tetragonal La4GeAs2 (No. 122); r²SCAN+rVV10; ε′(633 nm): 2.7; imaginary part of the dielectric function at 633 nm: 8.1
monoclinic gallium oxide, beryllium–zinc defect pair (Be_{Ga}–Zn_{Ga}); HSE (remark: shallow levels aren't counted); q_min (most negative stable charge): -2 e
trigonal SrZnAsO (No. 164); r²SCAN; mean force-constant self-term for Sr: 129 N/m; mean force-constant self-term for Zn: 105 N/m; mean force-constant self-term for As: 146 N/m; mean force-constant self-term for O: 113 N/m
orthorhombic FrNiGaF6 (No. 74); r²SCAN+U; average electron effective mass: 0.54 m0
monoclinic KNaScInO4 (No. 11); r²SCAN; ρ: 4.55 g cm⁻³; cohesion energy: 4.90 eV atom⁻¹
RaReF6 (R-3m); r²SCAN; m_n* parallel to the (001) plane: 15 m0; electron effective mass along c: 16 m0
Gd2W4O15 (P-1); r²SCAN; single-crystal elastic constant C11: 68.5 GPa; single-crystal elastic constant C12: 43.3 GPa; single-crystal elastic constant C13: 49.7 GPa; single-crystal elastic constant C22: 135 GPa; single-crystal elastic constant C23: 56.9 GPa; single-crystal elastic constant C33: 129 GPa
amorphous ZrNbB (atomic ratio Zr:Nb:B = 53:22:25); r²SCAN (remark: a learned potential made the glass); constant-volume specific heat (harmonic approximation, 100 K): 0.189 J g⁻¹ K⁻¹; constant-volume specific heat (harmonic approximation, 150 K): 0.241 J g⁻¹ K⁻¹; constant-volume specific heat (harmonic approximation, 200 K): 0.272 J g⁻¹ K⁻¹; constant-volume specific heat (harmonic approximation, 250 K): 0.292 J g⁻¹ K⁻¹; constant-volume specific heat (harmonic approximation, 300 K): 0.306 J g⁻¹ K⁻¹; constant-volume specific heat (harmonic approximation, 400 K): 0.322 J g⁻¹ K⁻¹
rhombohedral SrIn2SnO6 (No. 148); r²SCAN; bulk/shear modulus ratio: 1.92; longitudinal speed of sound: 5.38 km/s; transverse sound velocity: 2.98 km/s; mean sound speed: 3.32 km/s; characteristic Debye temperature Θ: 396 K; κ_min: 1.0 W/mK
trigonal Ta3MoGa2C2 (No. 156); r²SCAN; Fermi-level density of states g(E_F) in the presence of SOC: 0.38 per eV per atom
trigonal ordered TiTa0.5Nb1.5 (No. 156), at the lattice parameters of Ti2TaW3; GGA-PBEsol; product of resistivity and electron mean free path along the c direction: 5.546 10⁻¹⁶ Ω m²
Y2NiAl7 (I41md); r²SCAN (remark: metallic, and in good metals electrons carry most of the heat); bulk/shear modulus ratio: 1.81; longitudinal speed of sound: 6.39 km/s; transverse sound velocity: 3.60 km/s; mean sound speed: 4.01 km/s; characteristic Debye temperature Θ: 450 K; κ_min: 1.1 W/mK